NiCo6Fe2Y3 (space group R-3m) / DFT (PBEsol) / cell volume (hexagonal axes): 502.9 Å³ / number of atoms in the cell: 36
Al2In3As4Sb (space group R3m) / DFT (PBE) / unit cell volume (hexagonal axes): 850.8 Å³ / number of formula units Z: 3
Pt4La4Sb3As (space group Imm2) / MACE-MPA-0 (machine-learned potential) / unit cell volume: 607.9 Å³ / number of formula units Z: 2
Rb2PoAt6 (space group I4/m) / r2SCAN+rVV10 / cell volume: 839.5 Å³ / number of formula units Z: 2
SrZrF6 (space group Cmme) / r2SCAN meta-GGA / unit cell volume (Z = 4): 440.6 Å³
CuPt-ordered Ga0.5Al0.5As / MACE-MPA-0 (machine-learned potential) / cell volume (hexagonal axes, 12 atoms): 282.3 Å³
Ti2Al2O7 (space group P1) / r2SCAN meta-GGA / unit cell volume (11 atoms): 114.7 Å³ / volume per atom: 10.43 Å³
HfCdF6 (space group Fm-3m) / HSE06 hybrid DFT / unit cell volume (Z = 4): 607.4 Å³ / volume per atom: 18.98 Å³
InSbTe3 (space group P2_1/m) / r2SCANh / cell volume (Z = 2): 334.6 Å³
spinel ZnGa2O4 (space group Fd-3m) / SevenNet-l3i5 (machine-learned potential) / cell volume V (56 atoms): 605.2 Å³ / volume per atom: 10.81 Å³
AgCu7 (space group P-6m2) / DFT (PBEsol) / volume of the unit cell (Z = 1): 106.1 Å³ / volume per atom: 13.27 Å³
CuNiSr2 (space group P6_3/mmc) / r2SCAN+rVV10 / unit cell volume (8 atoms): 235.2 Å³ / volume per atom: 29.40 Å³
Sb2O3 (space group Pccn) / PET-OMAD-S+D3(BJ) (machine-learned potential) / unit-cell volume: 305.4 Å³ / number of atoms in the cell: 20 / volume per atom: 15.27 Å³
VZrCN (space group Pmma) / r2SCAN meta-GGA / cell volume (Z = 2): 86.22 Å³
Sr2AuSb (space group Fm-3m) / GAM / unit cell volume (16 atoms): 526.7 Å³
Ir2CaBa3O8 (space group P-3m1) / MACE-MPA-0 (machine-learned potential) / unit cell volume: 241.2 Å³ / number of formula units Z: 1